Task: estimate the r2SCAN meta-GGA result for the (0001) Ga2 La2 Ni1 Pd3 surface (space group No. 156) (top layer Ni, then Ga).
Answer: electron work function 4.44 eV

Task: estimate the r2SCAN meta-GGA result for the (021) surface of TiNbSn (space group Cmcm) (ending in Sn over Nb).
Answer: electron work function 4.02 eV

Task: estimate the HSE06 hybrid DFT result for the (101) Ag4 Sc5 Zn1 surface (space group No. 123) (t_film = 6.6 Å).
Answer: electron work function 3.29 eV

Task: estimate the r2SCAN meta-GGA result for the (100) B4 Mo2 Nb1 W1 surface (space group No. 38) (top layer NbB, then MoB).
Answer: electron work function 3.81 eV

Task: estimate the vdW-DF-cx result for the (001) Au1 Pd3 Sn1 surface (space group No. 15) (t_film = 6.9 Å).
Answer: electron work function 4.84 eV

Q: What does vdW-DF-cx give for the (100) Al1 As1 O4 surface (space group No. 65) (t_film = 9.0 Å)?
A: The electron work function is 7.63 eV.

Q: What does r2SCAN meta-GGA give for the (0001) surface of V5Ge3 (space group P63/mcm) (ending in V3Ge3 over 2 V)?
A: The electron work function is 4.62 eV.

Task: estimate the optPBE-vdW result for the (110) Hf3 Ni1 Ru2 surface (space group No. 123) (t_film = 9.0 Å).
Answer: electron work function 4.39 eV

Task: estimate the r2SCAN+rVV10 result for the (01-11) Ag1 Bi2 Pt1 surface (space group No. 164).
Answer: electron work function 4.30 eV

Task: estimate the r2SCAN meta-GGA result for the (001) Dy4 Ru1 Te1 surface (space group No. 62).
Answer: electron work function 3.06 eV

Q: What does DFT (PBEsol) give for the (20-21) surface of ZrTa2N2 (space group P63/mmc)?
A: The electron work function is 3.72 eV.

Q: What does r2SCAN+rVV10 give for the (101) Ga1 Pr1 Te2 surface (space group No. 63)?
A: The electron work function is 3.47 eV.